- ScVO4(100) with a PbSe(110) overlayer: r2SCAN+rVV10 interfacial work of separation 0.653 J/m^2, shortest interatomic distance across the interface 2.40 Å, interface dipole Δ -0.503 eV
- MgF2(100) with a NaMgF3(001) overlayer: r2SCAN+rVV10 interfacial work of separation 1.19 J/m^2, shortest interatomic distance across the interface 1.95 Å, interface dipole Δ -1.48 eV
- Sr3Sn2O7(100) with a NiAl(110) overlayer: r2SCAN+rVV10 (remark: this method failed a lab check: work of separation) interfacial work of separation 1.04 J/m^2
- LuMg(110) with a Nb3Al2C(110) overlayer: r2SCAN+rVV10 interfacial work of separation 3.09 J/m^2, shortest interatomic distance across the interface 2.27 Å, ΔΦ (film relative to the substrate) 0.45 eV
- KHgF3(100) with a SnS2(0001) overlayer: r2SCAN+rVV10 interfacial work of separation 0.429 J/m^2, shortest interatomic distance across the interface 2.59 Å, interface dipole Δ -0.500 eV
- trigonal La2O3(0001) with a Pr(0001) overlayer: r2SCAN+rVV10 (remark: this method failed a lab check: work of separation) interfacial work of separation 1.17 J/m^2
- KMnF3(110) with a BiInO3(010) overlayer: r2SCAN+rVV10 interfacial work of separation 1.58 J/m^2, shortest interatomic distance across the interface 2.04 Å, interface dipole Δ -0.29 eV
- HfO2(010) (Pbca) with a Cs2PtCl6(100) overlayer: r2SCAN+rVV10 interfacial work of separation 0.25 J/m^2, shortest interatomic distance across the interface 2.81 Å, interface dipole Δ -1.64 eV
- Pnnm RuP2(001) on P63/mmc MoSe2(0001), fit 2: r2SCAN+rVV10 interfacial work of separation 0.753 J/m^2, shortest interatomic distance across the interface 2.54 Å, interface dipole Δ 0.274 eV
- P21/m V2O5(001) on R-3m KLaS2(0001): r2SCAN+rVV10 interfacial work of separation 0.53 J/m^2, shortest interatomic distance across the interface 2.56 Å, interface dipole Δ 4.50 eV
- MgF2(100) with a Ti5Te4(110) overlayer: r2SCAN+rVV10 (remark: this method failed a lab check: work of separation) interfacial work of separation 0.31 J/m^2
- Fm-3m TiC(100) on I4/mcm Hf2Si(001), fit 2: r2SCAN+rVV10 interfacial work of separation 4.00 J/m^2, shortest interatomic distance across the interface 2.25 Å, ΔΦ (film relative to the substrate) 0.140 eV
- CuScO2(11-20) with a ZnIn2Se4(100) overlayer: r2SCAN+rVV10 interfacial work of separation 0.676 J/m^2, shortest interatomic distance across the interface 2.23 Å, interface dipole Δ 1.24 eV
- Ti5Si3(10-10) with a TiSi(110) overlayer: r2SCAN+rVV10 interfacial work of separation 4.27 J/m^2, shortest interatomic distance across the interface 2.44 Å, ΔΦ (film relative to the substrate) 0.70 eV
- Bi2O2Se(103) with a SrMg2Sb2(0001) overlayer: r2SCAN+rVV10 interfacial work of separation 0.89 J/m^2, shortest interatomic distance across the interface 1.97 Å
- CaMg2As2(0001) with a tetragonal ZrO2(101) overlayer: r2SCAN+rVV10 interfacial work of separation 1.18 J/m^2, shortest interatomic distance across the interface 1.96 Å, interface dipole Δ 0.401 eV
- triclinic HfZrO4(101) [baddeleyite (-101)] with an AlInN2(110) [wurtzite (10-10)] overlayer: r2SCAN+rVV10 interfacial work of separation 2.42 J/m^2, shortest interatomic distance across the interface 1.80 Å, interface dipole Δ -0.53 eV
- 1T'-MoTe2(001) with a TiAlN2(001) [rock salt (100)] overlayer: r2SCAN+rVV10 interfacial work of separation 1.07 J/m^2, shortest interatomic distance across the interface 2.78 Å, ΔΦ (film relative to the substrate) -3.06 eV
- tetragonal BaTiO3(110) with a Ca3AsN(100) overlayer: r2SCAN+rVV10 interfacial work of separation 1.24 J/m^2, shortest interatomic distance across the interface 2.22 Å, interface dipole Δ -1.26 eV
- LiPd(10-10) with a Cu(111) overlayer: r2SCAN+rVV10 interfacial work of separation 3.10 J/m^2, shortest interatomic distance across the interface 2.40 Å, ΔΦ (film relative to the substrate) 0.308 eV
- Ge(110) with an AlP(110) overlayer: r2SCAN+rVV10 interfacial work of separation 2.22 J/m^2, shortest interatomic distance across the interface 2.39 Å, interface dipole Δ -0.208 eV
- ScPt(110) with a WSi2(001) overlayer: r2SCAN+rVV10 interfacial work of separation 3.52 J/m^2, shortest interatomic distance across the interface 2.39 Å, ΔΦ (film relative to the substrate) 0.97 eV
- CsHgF3(100) with a Mg2Si(110) overlayer, lattice match 3: r2SCAN+rVV10 interfacial work of separation 3.34 J/m^2, shortest interatomic distance across the interface 1.83 Å
- Fd-3m YNi2(111) on Pa-3 RuTe2(111): r2SCAN+rVV10 (remark: this method failed a lab check: work of separation) interfacial work of separation 2.97 J/m^2
- KI(100) with an Al(100) overlayer: r2SCAN+rVV10 (remark: this method failed a lab check: work of separation) interfacial work of separation 0.267 J/m^2
- TlAsS2(10-1) with an Au(110) overlayer, lattice match 3: r2SCAN+rVV10 (remark: this method failed a lab check: work of separation) interfacial work of separation 0.698 J/m^2
- GeAsSe(001) with a Ta(100) overlayer: r2SCAN+rVV10 (remark: this method failed a lab check: work of separation) interfacial work of separation 3.21 J/m^2
- LaInO3(110) with a SiSe2(100) overlayer: r2SCAN+rVV10 interfacial work of separation 0.22 J/m^2, shortest interatomic distance across the interface 2.60 Å, interface dipole Δ 0.29 eV
- Zn(0001) with a Ti3SiC2(0001) overlayer: r2SCAN+rVV10 interfacial work of separation 3.25 J/m^2, shortest interatomic distance across the interface 2.62 Å, ΔΦ (film relative to the substrate) 0.64 eV
- Pb(001) on Al2O3(11−20) (corundum structure): r2SCAN+rVV10 (remark: this method failed a lab check: a work of adhesion's change between two substrates) interfacial work of separation 0.45 J/m^2, work of adhesion W_ad (at most 2γ_metal) 0.45 J/m^2, contact angle θ 92 degrees [lab value: Pb on Al2O3 (α): work of adhesion = 0.19 J/m² ((0001) face, liquid metal, in Ar + H2, sessile drop contact angle)]
- CoSi2(111) with a LaBi(100) overlayer: r2SCAN+rVV10 interfacial work of separation 1.49 J/m^2, shortest interatomic distance across the interface 2.86 Å, ΔΦ (film relative to the substrate) -1.40 eV
- Hf3Ge2(100) with a Cu(100) overlayer: r2SCAN+rVV10 interfacial work of separation 3.29 J/m^2, shortest interatomic distance across the interface 2.43 Å, ΔΦ (film relative to the substrate) 1.24 eV